{"formula": "orthorhombic-I ZrO2", "observed": "ZrO2 (phase not stated): band gap 5.8 eV (indirect)", "xc": "HSE06", "computed Eg [eV]": 5.17}
{"formula": "orthorhombic Sc3CS2", "sg": "#71", "xc": "r2SCAN", "interband ε2 at 3 eV": 7.5, "interband ε2 at 5 eV": 7.5}